First-principles data

With GGA-PBEsol, we obtain for KMnSb (P4/nmm, No. 129) a unit cell volume of 165.6 Å³ and a number of atoms in the cell of 6.

Calculations on Ti2C (P-3m1, No. 164) with r²SCAN yield a unit cell volume of 39.84 Å³ and a number of atoms in the cell of 3.

With r²SCAN, we obtain for LuSeF (P4/nmm, No. 129) a unit cell volume of 100.8 Å³, a number of atoms in the cell of 6 and a volume per atom of 16.80 Å³.

Calculations on Cu3TaSe4 (P-43m, No. 215) with B3LYP yield a unit cell volume (8 atoms) of 204.2 Å³ and a volume per atom of 25.52 Å³.